First-principles data

Formula	Symmetry	System	Method	Remark	Result
potassium lanthanum selenide (KLaSe2)	No. 164	-	PBEsol	-	lowest zone-center optical phonon frequency (negative if imaginary) 68.82 1/cm; average high-frequency dielectric constant 5.335; lattice thermal conductivity (κ_xx + κ_yy + κ_zz)/3 at 300 K 2.711 W m⁻¹ K⁻¹; lattice thermal conductivity perpendicular to the c axis at 300 K 3.472 W m⁻¹ K⁻¹; phonon thermal conductivity along the c-axis at 300 K 1.188 W m⁻¹ K⁻¹; orientation-averaged phonon thermal conductivity at 300 K for isotopically pure material 2.739 W m⁻¹ K⁻¹
iron gallium germanide (Fe2Ga2Ge3)	No. 38	-	r2SCAN	-	largest site-resolved magnetic moment 2.88 μ_B; magnetization 0.49 T; abs((N_↑ − N_↓)/(N_↑ + N_↓)) at E_F 39 %
(100)-oriented Ca2Fe2Ge2C surface	No. 12	outermost layer half a layer of Ca, subsurface C and, on the other side, outermost layer half a layer of Ca, subsurface Ge	r2SCAN	-	avg. surface energy γ_s 1.47 J m⁻²; mean surface stress (f_xx + f_yy)/2 (tension positive) 0.5 N/m
barium titanium niobium oxide (BaTi2Nb2O6)	No. 123	-	r²SCAN+U	metallic, and in good metals electrons carry most of the heat	Pugh's ductility index (B/G) 1.83; speed of sound (longitudinal) 7.38 km/s; transverse speed of sound 4.15 km/s; mean acoustic wave velocity 4.62 km/s; Θ_D 591 K; κ_ph,min 1.6 W m⁻¹ K⁻¹
SrAg2O2	I41/amd	holes	HSE06+SOC	-	S at carrier concentration 1e+18 cm⁻³ and T = 900 K 777 uV/K; S at carrier concentration 1e+19 cm⁻³ and T = 900 K 578 uV/K; S at carrier concentration 1e+20 cm⁻³ and T = 900 K 381 uV/K; S at carrier concentration 1e+21 cm⁻³ and T = 900 K 194 uV/K
HPbSeCl	No. 12	(001) in-plane biaxial strain of +1.5%	DD-r²SCANH+SOC	-	computed E_g^dir 2.845 eV
delafossite LaCuO2	-	oxygen vacancy	HSE06	further charges may be stable	(2+/+) CTL above the VBM 1.35 eV; (2+/+) CTL below the CBM 2.52 eV; (+/0) CTL above the VBM 1.74 eV; (+/0) CTL below the CBM 2.13 eV
manganese iron chloride (MnFe2Cl8)	No. 12	-	r²SCAN+U+rVV10	-	formation energy relative to the convex hull 52 meV atom⁻¹; mass density 2.65 g/cm^3
Nb3Al2	P4/mbm	-	MACE-MPA-0 (machine-learned potential)	-	bulk elastic modulus 201 GPa
In4GeSb2Po	No. 121	-	r²SCAN+rVV10	-	density of states at the Fermi energy 0.002 per eV per atom
W4Se5Te3	No. 8	uniaxial [010] strain of +3.6%	PET-OMat-S+D3(BJ) (machine-learned potential)	-	elastic strain energy 11.97 meV atom⁻¹; uniaxial tensile stress (negative in compression) 4.702 GPa
tantalum nickel silicide (TaNi2Si2)	No. 139	-	r2SCAN	-	formation energy from the elements -0.51 eV per atom
PtSe2O8	C2/m	-	G0W0+BSE	-	E_opt (first bright exciton) 4.319 eV; index of refraction at 589 nm (excitons included) 1.914
gadolinium molybdenum oxide (Gd3MoO7)	No. 19	-	r²SCAN+U	-	modulus of rigidity 69.0 GPa; Young's modulus of elasticity 175 GPa; Poisson ratio 0.27; mass density 7.63 g/cm^3; bulk modulus of elasticity 118 GPa; universal anisotropy 0.50
strontium thulium bismuth oxide (Sr2TmBiO6)	No. 148	-	r²SCAN shifted to the HSE06 gap	-	refractive index n (λ → ∞) 1.97; high-frequency dielectric constant 3.89; refractive index at 589 nm 2.02; double refraction at long wavelengths 0.027; refractive-index anisotropy at 589 nm 0.026; Abbe's number 26
ZnSe0.25Te0.75/Zn0.125Mg0.875Se on InP(001)	-	-	HSE06+SOC	-	electron barrier from ZnSe0.25Te0.75 into Zn0.125Mg0.875Se -0.172 eV; hole barrier from ZnSe0.25Te0.75 into Zn0.125Mg0.875Se 1.604 eV; computed band gap of ZnSe0.25Te0.75 1.864 eV; computed band gap of Zn0.125Mg0.875Se 3.296 eV
argyrodite-type Ag8SiS6	No. 33	-	r2SCAN	-	bulk modulus of elasticity 50.0 GPa
lanthanum gallium oxide (La3GaO6)	No. 36	magnesium substituting for lanthanum, Wyckoff site 8b, x = 0.19, y = 0.39, z = 0.04	r²SCAN with HSE06 band edges	further charges may be stable	(+/-) CTL above the VBM 1.42 eV; (+/-) CTL below the CBM 4.06 eV
infinite-layer SrFeO2	-	calculated at 300 K	r²SCAN+U	-	frequency ω at which the normalized cumulative κ_L reaches 50% 104 1/cm; frequency ω at which the normalized cumulative κ_L reaches 90% 292 1/cm
double perovskite La2MgZrO6	-	-	r2SCAN	-	VB1–VB2 splitting 0.00 eV
SrTcTeO6	P312	-	r2SCAN	-	distance between the nearest tellurium and oxygen atoms 1.94 Å; distance between the nearest technetium and oxygen atoms 2.02 Å; distance between the nearest strontium and oxygen atoms 2.53 Å
europium zinc silicide (EuZnSi)	No. 194	-	r2SCAN	-	formation energy from the elements -0.58 eV per atom
K3TlTh2S6	C2/m	-	r²SCAN+rVV10	-	average Bader charge of K 0.81 e; average Bader charge of Tl 0.54 e; average Bader charge of Th 2.35 e; average Bader charge of S -1.28 e
orthorhombic perovskite BaTiO3	-	chromium substituting for titanium, 1/8 substitution	PBEsol	-	computed ε(lowest unoccupied) − ε(highest occupied) 0.000 eV
Ag2CuSbSe4	No. 121	121Sb Mössbauer spectrum	r²SCAN+rVV10	-	isomeric shift of Sb referred to InSb -1.13 mm/s; quadrupole coupling eQV_zz at the Sb site -0.31 mm/s; electric field gradient V_zz at Sb 0.71 ×10²¹ V/m²; η of the EFG at Sb 0.00
Cu4TiTe2S2	No. 42	-	PBEsol	-	v_t (polycrystal) 2.390 km/s; elastic Debye temperature θ_D 294.7 K
intermetallic Zr2TaPd	No. 123	-	r2SCAN	-	unscreened Drude ħω_p 5.15 eV; lowest bare plasma energy over all polarisations 4.09 eV; energy of the lowest plasmon mode 13.85 eV; Q_LSP (−ε′/ε″) at 633 nm 0.33; solar absorptivity of the opaque material 35 %; daylight transmittance of a 10 nm film 22 %
rubidium thallium cadmium selenide (RbTlCdSe2)	No. 12	(010) surface, slab thickness = 6.6 Å	r2SCAN	doubtful: it includes the strain energy of another functional's geometry	surface formation energy 0.31 J m⁻²
copper cadmium iron oxide (Cu3CdFe4O12)	No. 204	-	HSE06	-	max abs(m) in Fe atomic spheres 3.94 μ_B; max abs(m) in O atomic spheres 0.12 μ_B
W2V2Se3Te5	No. 156	-	HSEsol	-	maximum local spin moment 1.353 μ_B
cubic Ir(111)/hexagonal BN(0001) junction	-	-	r²SCAN+rVV10	this method failed a lab check: work of separation	ideal work of separation 0.56 J m⁻²
sodium lithium fluoride (NaLi5F6)	No. 12	-	HSE06	-	computed direct band gap 10.75 eV; computed fundamental gap including spin–orbit effects 10.73 eV